First-principles data

At the r2SCAN+rVV10 level, Ca3RhBi3 (Immm) (remark: the magnetic order is undecided) shows a net moment of 0.08 μB per atom.
According to r2SCAN+rVV10, Rb2Pa2PuTe6 (C2/m) has a net moment of 0.73 μB per atom.